Computed values

At the DFT-r2SCAN level, triclinic CaPb(CO3)2 [P-1] shows a D_calc of 4.60 g/cm^3 and an E_coh of 5.67 eV/atom. According to DFT-r2SCAN, orthorhombic Ca2PtAuAl4 [Amm2] has a stiffness matrix element C44 of 41.4 GPa, a stiffness matrix element C55 of 40.8 GPa and a stiffness matrix element C66 of 75.8 GPa. At the HSE06 + spin-orbit coupling level, p-type conduction in monoclinic LaP7 [P21/c] shows a maximum power factor divided by relaxation time at 300 K of 14 ×10¹⁰ W/(m K² s), a maximum power factor divided by relaxation time at 600 K of 22 ×10¹⁰ W/(m K² s) and a maximum power factor divided by relaxation time at 900 K of 25 ×10¹⁰ W/(m K² s). At the DFT-r2SCAN level, tetragonal Th5GeSe4 [I4/m] shows a shear modulus of elasticity of 34 GPa and a Young's modulus of elasticity of 91 GPa. According to rSCAN, orthorhombic K2HfHF5 [Amm2] has a median photon energy hν for optical transitions of 12.02 eV. According to DFT-r2SCAN, trigonal NiMnSe2 [P-3m1] (for T = 300 K) has an intragranular κ_lat along the a axis (grain size 100 nm) of 3.1 W m-1 K-1, a κ_L ∥ b (within one 100 nm grain) of 3.1 W m-1 K-1 and a c-axis lattice thermal conductivity of a single 100 nm grain of 3.4 W m-1 K-1. According to DFT-r2SCAN, cubic UCu4Ag [F-43m] has a g(E_F) of 0.64 per eV per atom. At the DFT-HSE06 level, trigonal AcMgOsO6 [P312] shows a calculated E_gap of 1.19 eV. According to DFT-HSE06, the vacancy–N complex (VO–NO) in rock-salt MgO (remark: N_O–v_O(+5) may not be converged) has a M_tot (q = +5) of 0 Bohr magnetons. According to DFT-PBEsol, Cu substituting for Si in Mg2SiO4 [Fd-3m] (1 in 8) has a net spin magnetisation per cell of 2.994 Bohr magnetons and a largest on-site spin moment of 1.005 Bohr magnetons. At the r2SCAN+U level, tetragonal Sr2FeO3Cl [P4/nmm] (for T = 600 K) shows a lattice thermal conductivity of 2.0 W m-1 K-1, a lattice contribution to thermal conductivity in the isotopically pure limit of 2.0 W m-1 K-1, a phonon thermal conductivity for a grain size of 100 nm of 1.8 W m-1 K-1, a lattice contribution to the thermal diffusivity of 0.81 mm²/s, a constant-volume volumetric heat capacity ρc_v of 2.50 MJ/(m³ K) and a mode-heat-capacity-weighted average anharmonic linewidth as a percentage of frequency of 7.0. According to GW (G0W0@r2SCAN), cubic Mg4B6O13 [I-43m] has a calculated E_gap of 8.30 eV. At the DFT-r2SCAN level, Sc3ZnN [Cmcm] shows a net spin moment of 0.16 μ_B/atom. At the HSE06 + spin-orbit coupling level, electrons in YOF [Fddd] shows a thermopower S with 1e+18 carriers/cm³ at 600 K of -506 μV K⁻¹, a thermopower S with 1e+19 carriers/cm³ at 600 K of -311 μV K⁻¹ and a thermopower S with 1e+20 carriers/cm³ at 600 K of -134 μV K⁻¹. At the DFT-r2SCAN level, cubic V6CrAl [Pm-3] shows a V 3d partial density of states at the Fermi level per eV per V atom of 0.91, a Cr 3d partial density of states at the Fermi level per eV per Cr atom of 0.46 and an Al 3p partial density of states at the Fermi level per eV per Al atom of 0.082. According to DFT-r2SCAN, Nd4Cu2O7 [C2/m] has an average Bader charge of Nd of 2.15 e, an average Bader charge of Cu of 0.53 e and an average Bader charge of O of -1.38 e. At the r2SCAN + spin-orbit coupling level, monoclinic V2WO8 [Cm] shows an intrinsic carrier density at 900 K of 2.3e+16 cm⁻³. According to MACE-MPA-0+D3(BJ) (machine-learned potential), InGa3P3Sb [Pm] has a Debye temperature derived from elastic moduli of 299.2 K. At the WC level, the (100) surface of BaIrRhSi2 [I-4m2] (8.2 Å film) shows a N(E) within ~0.2 eV of E_F of 0.477 states/eV per atom. According to r2SCAN+rVV10, orthorhombic Fr4I3Cl [Cmmm] has an effective electron mass in the a direction of 0.33 m₀, an effective mass of electrons along the crystallographic b axis of 0.33 m₀ and an electron effective mass along c of 0.34 m₀. According to r2SCAN+rVV10 with HSE06 band edges, the Pm-3m SrTiO3(110)/P212121 Ag2GeO3(001) interface has a band offset VBM(SrTiO3) − VBM(Ag2GeO3) of 0.0773 eV and a band offset CBM(SrTiO3) − CBM(Ag2GeO3) of 2.17 eV. At the DFT-r2SCAN level, triclinic Ac2BiIrO8 [P-1] (for T = 300 K) shows a lattice thermal conductivity of 6.3 W m-1 K-1, a lattice contribution to thermal conductivity in the isotopically pure limit of 6.3 W m-1 K-1, a phonon thermal conductivity for a grain size of 100 nm of 3.9 W m-1 K-1, a lattice contribution to the thermal diffusivity of 3.1 mm²/s, a constant-volume volumetric heat capacity ρc_v of 2.04 MJ/(m³ K) and a mode-heat-capacity-weighted average anharmonic linewidth as a percentage of frequency of 1.5. According to DFT-r2SCAN, La2CrO2Se2 [P-1] has a maximum integrated spin magnetization within an atomic sphere of 2.99 Bohr magnetons. At the DFT-r2SCAN level, orthorhombic LiRaYS3 [Cmcm] (for T = 600 K) shows a phonon thermal conductivity along the a axis of 1.8 W m-1 K-1, a phonon thermal conductivity along b of 0.94 W m-1 K-1 and a lattice part of the thermal conductivity along c of 1.4 W m-1 K-1. At the GFN1-xTB (tight binding) level, hexagonal WTiS2Se2 [P-6m2] (biaxially strained by +2.4% in the (0001) plane) (remark: doubtful: it relaxed to a cell whose proportions differ from the given one's by over 8%) shows a N(E) within ~0.2 eV of E_F of 0.829 states/eV per atom, a total energy per atom referenced to zero strain of 11.26 meV/atom and a mean biaxial stress (tension positive) of 4.068 GPa. According to r2SCAN and r2SCAN+rVV10, ramanite-(Rb) (RbB5O6(OH)4·2H2O) (remark: signs depend on the cell's orientation) has an electrooptic constant r42 of -1.03 pm/V, an electrooptic constant r23 of -0.82 pm/V, an electrooptic constant r33 of 0.74 pm/V, an electrooptic constant r51 of 0.14 pm/V and an electrooptic constant r13 of 0.09 pm/V. According to DFT-r2SCAN, HfZrPd [P4/nmm] has a calculated electronic band gap E_g with SOC included of 0.00 eV. At the DFT-r2SCAN level, hexagonal Zr5NiSn3 [P63/mcm] shows a bare Drude plasma energy of 2.90 eV, a smallest principal Drude plasma energy ħω_p of 1.98 eV, a ħω of the lowest plasmon of 16.20 eV, a total solar absorptance of an opaque surface of 48 %, a daylight transmission at 10 nm thickness of 25 % and a bandwidth of hyperbolic dispersion of 0.00 eV. According to r2SCAN+rVV10, a R-3m PtCoO2(0001)/Fm-3m KH(100) stack (remark: this method failed a lab check: work of separation) has a work of separation of 2.07 J m-2. At the DFT-r2SCAN level, hexagonal LiCa2AgP2 [P-6m2] shows a mean atomic volume of 20.2 Å^3/atom. At the r2SCAN+rVV10 level, triclinic C13H10Ag3As2NO5 [P-1] shows a mean atomic volume of 11.6 Å^3/atom. According to DFT-HSE06, Rb2PdH6 [Fm-3m] (-1% biaxial strain in the (001) plane) has a calculated direct band gap of 4.508 eV, a total energy per atom referenced to zero strain of 0.287 meV/atom and a mean biaxial stress (tension positive) of -0.264 GPa.